r²SCAN+D4 gives Br1 P1 S1 (P21/c) a unit-cell volume (12 atoms) of 322.0 Å³.